Calculated properties

SevenNet-0 (machine-learned potential) run on Co7Al in Fm-3m finished: incompressibility = 111 GPa
PBEsol run on GaIn3As4 in P-3m1, +3% shear strain between [1-100] and [0001] finished: lowest q = 0 optical phonon frequency ν_opt (minus sign if imaginary) = 40.80 cm-1
r2SCAN run on (001)-oriented Pd5Fe surface in Cmmm, terminated by 3 Pd, with FePd2 beneath and, on the other side, FePd2-terminated, with 3 Pd beneath finished: mean specific surface energy = 1.77 J/m2, average tensile surface stress (τ11 + τ22)/2 = 2.0 N/m
r2SCAN run on (110)-oriented SnCd31Se24S8 surface in Cm finished: E_surf = 0.33 J/m2
r2SCAN run on ScY2N3 in P-3m1 finished: shortest Sc–N distance = 2.33 Å, shortest Y–N distance = 2.41 Å
BLYP run on Ta5B6 in Cmmm (remark: doubtful: it includes the strain energy of another functional's geometry) finished: ΔEf = -0.60 eV/atom
HISS run on Ni4Ca4Si3Ge in R3, under biaxial strain of +3% in the (0001) plane finished: computed energy band gap = 0.00 eV
r2SCAN run on Al3MgLiH12 in P21/c finished: largest phonon frequency in the Brillouin zone = 2024 cm-1, highest LO phonon frequency at Γ = 2024 cm-1, first moment of the normalized phonon density of states = 805 cm-1, θD (from mean phonon frequency) = 1545 K, max. phononic bandgap width = 799 cm-1, energy of zero-point lattice vibrations = 149.8 meV atom⁻¹
r2SCAN run on SnTi3 in Pm-3m, under biaxial strain of -2.4% in the (110) plane (remark: doubtful) finished: ⟨vF⟩ = 1.936 10⁵ m/s
HSE06 run on monoclinic HfO2, Zr_{Hf}-Li_{i} (remark: some electrons of Zr_Hf–Li_i(0) may be the host's own) finished: binding energy of the complex for neutral pair from neutral constituents (positive if bound) = 0.28 eV
r²SCAN+U run on CuFe2(PO4)3 in R-3c finished: E_above_hull = 68 meV atom⁻¹, mass density = 3.58 g cm⁻³
HSE06 run on MnSeO4 in Pmn21 finished: computed minimum direct energy gap = 4.21 eV
BEEF-vdW run on VGdO4 in I41/amd finished: isotropic modulus of rigidity = 44.6 GPa, effective isotropic Young modulus Y = 118 GPa, polycrystalline Poisson's ratio ν = 0.327, elastic modulus C11 = 203 GPa, elastic modulus C12 = 37.4 GPa, elastic modulus C13 = 73.8 GPa
r²SCAN with spin–orbit coupling run on TlV2P4O14 in P-1 finished: magnetocrystalline anisotropy constant = 0.036 MJ/m³, anisotropy energy E_ani = 0.030 meV per magnetic atom, spin magnetisation = 0.13 T
r2SCAN run on Cu2ZrTeSe2 in C2/m finished: Cu 3d orbital occupancy per atom = 9.7, occupied Cu 3d band center relative to the valence band maximum = -2.82 eV, Zr 4d orbital occupancy per atom = 2.8, occupied Zr 4d band center relative to the valence band maximum = -3.28 eV, Te 5s orbital occupancy per atom = 1.8, occupied Te 5s band center relative to the valence band maximum = -11.36 eV
r2SCAN run on TaNi6Sn in P4/mmm finished: spectral width of the indefinite-permittivity range = 0.00 eV, average imaginary part of the interband relative permittivity (800–2500 nm) = 50